ThHf2Fe9 (R-3m) by r2SCAN → self-consistent anisotropy field in r2SCAN 5.3 T, self-consistent magnetic hardness κ in r2SCAN 1.48, self-consistent bound on the energy product in r2SCAN 290 kJ/m³, magnetisation μ0M in r2SCAN 1.21 T